Ca3CoNi8 (R-3m) by r2SCAN meta-GGA → unit-cell volume (hexagonal axes) 514.4 Å³, number of atoms in the cell 36
Mg2Zn2S3Se (Cmm2) by r2SCAN meta-GGA → unit cell volume 350.5 Å³, number of atoms in the cell 16
Cd3ZnS2Te2 (Pm) by MACE-MPA-0 (machine-learned potential) → volume of the unit cell 236.6 Å³, number of atoms in the cell 8
BaRhBiO6 (P-31c) by MACE-MPA-0 (machine-learned potential) → unit-cell volume (Z = 2) 309.9 Å³, volume per atom 17.21 Å³